{"formula": "GaTi3O8", "sg": "P-1, No. 2", "xc": "r²SCAN+U", "cell volume (24 atoms) [Å³]": 276.0, "volume per atom [Å³]": 11.50}
{"formula": "Zn2GeTe3", "sg": "P3m1, No. 156", "xc": "rev-vdW-DF2", "volume of the conventional unit cell (Z = 1) [Å³]": 190.2}
{"formula": "ordered Hf0.5Ti0.5O2", "sg": "P-421m, No. 113", "xc": "DFT-PBEsol", "volume of the unit cell [Å³]": 136.7, "number of atoms in the cell": 12}
{"formula": "TaWMo", "sg": "P3m1, No. 156", "xc": "DFT-r2SCAN", "unit cell volume (3 atoms) [Å³]": 49.16}